First-principles data

According to DFT-r2SCAN, BaCdTl3 [I4mm] has a shear modulus of 11 GPa and an elastic modulus of 29 GPa.

At the r2SCAN+rVV10 level, NaV3O8 [#11] shows a shear modulus of 39 GPa and an elastic modulus of 96 GPa.

According to DFT-r2SCAN, diopside (CaMgSi2O6) [C2/c] has a shear modulus of 73.6 GPa, an elastic modulus of 182 GPa, a transverse contraction ratio of 0.24, a volumetric mass density of 3.27 g cm⁻³, a modulus of hydrostatic compression of 112 GPa and an AU of 0.36. When CaMgSi2O6 (C2/c) is measured, the shear modulus is 67 GPa (clinopyroxene, 298 K), the Young's modulus is 160.3 GPa (diopside), the Poisson's ratio is 0.25 (diopside, isotropic Voigt-Reuss-Hill average from single-crystal elastic constants), the density is 3.29 g/cm³ (diopside, single crystal) and the bulk modulus is 112.93 GPa (diopside, single crystal, 298 K, adiabatic, Hill average from single-crystal constants, Brillouin scattering).

At the DFT-r2SCAN level, ZrTi2Ga4 [#139] shows a shear modulus of 77 GPa and an elastic modulus of 191 GPa.

According to DFT-r2SCAN, Y2PdAl [#123] has a shear modulus of 31.2 GPa, an elastic modulus of 82.5 GPa, a transverse contraction ratio of 0.32, a volumetric mass density of 5.74 g cm⁻³, a modulus of hydrostatic compression of 75.8 GPa and an AU of 1.4.

According to DFT-r2SCAN, BaAu2S2 [I41/amd] has a shear modulus of 10.1 GPa and an elastic modulus of 27.9 GPa.

According to DFT-r2SCAN, Ni2GaAl [#225] has a shear modulus of 66.6 GPa, an elastic modulus of 178 GPa, a transverse contraction ratio of 0.33, a volumetric mass density of 7.53 g cm⁻³, a modulus of hydrostatic compression of 179 GPa and an AU of 3.3.

At the DFT-r2SCAN level, Hf2RuZn [#123] shows a shear modulus of 82.0 GPa, an elastic modulus of 210 GPa, a transverse contraction ratio of 0.28, a volumetric mass density of 12.6 g cm⁻³, a modulus of hydrostatic compression of 159 GPa and an AU of 0.17.

According to DFT-r2SCAN, CaAgSF [#129] has a shear modulus of 33 GPa and an elastic modulus of 86 GPa.

According to r2SCAN+U, tetragonal spinel CuCr2O4 has a shear modulus of 83 GPa and an elastic modulus of 218 GPa.

At the DFT-r2SCAN level, ZrIn3 [#139] shows a shear modulus of 54.2 GPa, an elastic modulus of 134 GPa, a transverse contraction ratio of 0.24, a volumetric mass density of 8.08 g cm⁻³, a modulus of hydrostatic compression of 85.2 GPa and an AU of 0.52.

According to DFT-r2SCAN, Er2OsPt [#225] has a shear modulus of 51 GPa and an elastic modulus of 137 GPa.

At the DFT-r2SCAN level, Hf2CoAl3 [#194] shows a shear modulus of 105 GPa, an elastic modulus of 252 GPa, a transverse contraction ratio of 0.19, a volumetric mass density of 8.53 g cm⁻³, a modulus of hydrostatic compression of 137 GPa and an AU of 0.02.

At the r2SCAN+U level, Mn3PtO6 [#65] shows a shear modulus of 75 GPa and an elastic modulus of 198 GPa.

According to r2SCAN+rVV10, SrBiAs [#11] has a shear modulus of 21.8 GPa, an elastic modulus of 55.0 GPa, a transverse contraction ratio of 0.26, a volumetric mass density of 6.83 g cm⁻³, a modulus of hydrostatic compression of 36.2 GPa and an AU of 0.97.

According to DFT-r2SCAN, Li2VHO2 [P-3m1] has a shear modulus of 68 GPa and an elastic modulus of 162 GPa.